1. Sc₂RhZn₃ (R-3m): DFT-LDA density of states within about 0.2 eV of the Fermi level 0.820 states/eV per atom
2. Ca6Se5 (C2/m), at 600 K: r²SCAN+rVV10 lattice thermal conductivity within one 100 nm grain (a) 2.5 W/(m K), lattice thermal conductivity within one 100 nm grain (b) 2.4 W/(m K), lattice thermal conductivity within one 100 nm grain (c) 2.5 W/(m K)
3. Ba₂Ag₂Au (Amm2): DFT (r2SCAN) nearest neighbours (Ag–Au) 2.91 Å, nearest neighbours (Ag–Ag) 2.92 Å, nearest neighbours (Ba–Ag) 3.34 Å, nearest neighbours (Ba–Au) 3.36 Å
4. Sc₂CoGa₂ (C2/m): DFT (r2SCAN) electrons per atom (filled shells, Ga 4p) 2.6, band centre from the Fermi level (filled shells, Ga 4p) -2.46 eV
5. GdBr₂Cl (C2/m): r²SCAN+rVV10 electron density of states mass 42 m_e, effective density of conduction states at 300 K 6.9e+21 per cm³, distance to the next conduction band of its spin 0.03 eV, hole mass 2.1 m_e, hole mass within layers 3.3 m_e, hole density of states mass 3.0 m_e
6. glassy Se₀.₆₄Te₀.₂₂Ga₀.₁₄: r²SCAN+rVV10 (remark: a learned potential made the glass) density 4.82 g/cm³
7. VCo₆Si (P4/mmm): DFT (r2SCAN) permittivity at 633 nm (ε1) -6.3, permittivity at 633 nm (ε2) 34
8. Ni₂V₄O₉(11-1) surface (Cc): DFT (r2SCAN) surface energy 1.32 J/m2